DFT results

## SrMgCu2Ga2 [P-3m1]
r2SCAN meta-GGA results
plasma frequency: 5.38 eV
rms band velocity at the Fermi level: 7.90 ×10⁵ m/s
ρλ: 14.3 ×10⁻¹⁶ Ω m²
minimum unscreened plasma frequency: 1.73 eV
plasma frequency along the direction where it is highest: 6.47 eV
ρλ product along the best axis: 10.1 ×10⁻¹⁶ Ω m²

## SrCo2SbN [Cmcm]
r2SCAN meta-GGA results
plasma frequency: 1.27 eV
rms band velocity at the Fermi level: 2.13 ×10⁵ m/s
ρλ: 72.7 ×10⁻¹⁶ Ω m²
minimum unscreened plasma frequency: 1.19 eV
plasma frequency along the direction where it is highest: 1.33 eV
ρλ product along the best axis: 70.3 ×10⁻¹⁶ Ω m²

## Ba4Zn2In [R-3m]
r2SCAN meta-GGA results
plasma frequency: 2.22 eV
rms band velocity at the Fermi level: 3.04 ×10⁵ m/s
ρλ: 33.6 ×10⁻¹⁶ Ω m²
minimum unscreened plasma frequency: 2.14 eV
plasma frequency along the direction where it is highest: 2.26 eV
ρλ product along the best axis: 32.1 ×10⁻¹⁶ Ω m²

## Pd2Pt7CuSb2 [Cmmm]
r2SCAN meta-GGA results
plasma frequency: 3.27 eV
rms band velocity at the Fermi level: 3.16 ×10⁵ m/s
ρλ: 17.3 ×10⁻¹⁶ Ω m²
minimum unscreened plasma frequency: 3.06 eV
plasma frequency along the direction where it is highest: 3.41 eV
ρλ product along the best axis: 15.5 ×10⁻¹⁶ Ω m²

## RbAgHfTeSeS [P2_1/m]
r2SCAN+rVV10 results
plasma frequency: 0.42 eV
rms band velocity at the Fermi level: 1.87 ×10⁵ m/s
ρλ: 572 ×10⁻¹⁶ Ω m²
minimum unscreened plasma frequency: 0.17 eV
plasma frequency along the direction where it is highest: 0.65 eV
ρλ product along the best axis: 263 ×10⁻¹⁶ Ω m²

## La2RhCuGe2 [P-6m2]
r2SCAN meta-GGA results
plasma frequency: 3.73 eV
rms band velocity at the Fermi level: 3.82 ×10⁵ m/s
ρλ: 15.3 ×10⁻¹⁶ Ω m²
minimum unscreened plasma frequency: 2.01 eV
plasma frequency along the direction where it is highest: 4.34 eV
ρλ product along the best axis: 12.5 ×10⁻¹⁶ Ω m²

## Dy3Cu4Sn4 [Immm]
r2SCAN meta-GGA results
plasma frequency: 3.18 eV
rms band velocity at the Fermi level: 6.49 ×10⁵ m/s
ρλ: 33.4 ×10⁻¹⁶ Ω m²
minimum unscreened plasma frequency: 2.51 eV
plasma frequency along the direction where it is highest: 3.85 eV
ρλ product along the best axis: 24.0 ×10⁻¹⁶ Ω m²

## AgZn2In2 [C2/c]
r2SCAN meta-GGA results
plasma frequency: 7.05 eV
rms band velocity at the Fermi level: 10.5 ×10⁵ m/s
ρλ: 11.0 ×10⁻¹⁶ Ω m²
minimum unscreened plasma frequency: 6.29 eV
plasma frequency along the direction where it is highest: 7.63 eV
ρλ product along the best axis: 9.53 ×10⁻¹⁶ Ω m²

## LiPu2Br6 [P-31m]
r2SCAN+rVV10 results
plasma frequency: 0.33 eV
rms band velocity at the Fermi level: 0.42 ×10⁵ m/s
ρλ: 197 ×10⁻¹⁶ Ω m²
minimum unscreened plasma frequency: 0.10 eV
plasma frequency along the direction where it is highest: 0.40 eV
ρλ product along the best axis: 137 ×10⁻¹⁶ Ω m²

## Pd3CuZn12 [P4/mmm]
r2SCAN meta-GGA results
plasma frequency: 7.96 eV
rms band velocity at the Fermi level: 11.4 ×10⁵ m/s
ρλ: 9.13 ×10⁻¹⁶ Ω m²
minimum unscreened plasma frequency: 7.65 eV
plasma frequency along the direction where it is highest: 8.11 eV
ρλ product along the best axis: 8.74 ×10⁻¹⁶ Ω m²

## Cu2AgZn3 [P4/mmm]
r2SCAN meta-GGA results
plasma frequency: 9.03 eV
rms band velocity at the Fermi level: 13.4 ×10⁵ m/s
ρλ: 8.27 ×10⁻¹⁶ Ω m²
minimum unscreened plasma frequency: 8.69 eV
plasma frequency along the direction where it is highest: 9.20 eV
ρλ product along the best axis: 7.79 ×10⁻¹⁶ Ω m²

## Ca5P9 [Fdd2]
r2SCAN meta-GGA results
plasma frequency: 1.16 eV
rms band velocity at the Fermi level: 1.91 ×10⁵ m/s
ρλ: 76.8 ×10⁻¹⁶ Ω m²
minimum unscreened plasma frequency: 0.87 eV
plasma frequency along the direction where it is highest: 1.53 eV
ρλ product along the best axis: 47.1 ×10⁻¹⁶ Ω m²

## MoPd3 [R-3m]
r2SCAN meta-GGA results
plasma frequency: 6.66 eV
rms band velocity at the Fermi level: 4.59 ×10⁵ m/s
ρλ: 6.41 ×10⁻¹⁶ Ω m²
minimum unscreened plasma frequency: 4.93 eV
plasma frequency along the direction where it is highest: 7.38 eV
ρλ product along the best axis: 5.16 ×10⁻¹⁶ Ω m²

## ZrFe3Co3Ga6 [P-1]
r2SCAN meta-GGA results
plasma frequency: 2.05 eV
rms band velocity at the Fermi level: 2.00 ×10⁵ m/s
ρλ: 26.2 ×10⁻¹⁶ Ω m²
minimum unscreened plasma frequency: 1.82 eV
plasma frequency along the direction where it is highest: 2.18 eV
ρλ product along the best axis: 22.7 ×10⁻¹⁶ Ω m²

## Pt9ZnSn2 [P4/mmm]
r2SCAN meta-GGA results
plasma frequency: 2.80 eV
rms band velocity at the Fermi level: 2.82 ×10⁵ m/s
ρλ: 19.1 ×10⁻¹⁶ Ω m²
minimum unscreened plasma frequency: 2.02 eV
plasma frequency along the direction where it is highest: 3.12 eV
ρλ product along the best axis: 15.9 ×10⁻¹⁶ Ω m²

## Ba8NiAu2 [C2/m]
r2SCAN meta-GGA results
plasma frequency: 1.60 eV
rms band velocity at the Fermi level: 2.34 ×10⁵ m/s
ρλ: 48.8 ×10⁻¹⁶ Ω m²
minimum unscreened plasma frequency: 1.47 eV
plasma frequency along the direction where it is highest: 1.80 eV
ρλ product along the best axis: 40.0 ×10⁻¹⁶ Ω m²